yttrium niobate (P2/c); r²SCAN; effective longitudinal optical phonon frequency 75 meV
Ag2GeS3 (Cmc21); r²SCAN; effective longitudinal optical phonon frequency 29 meV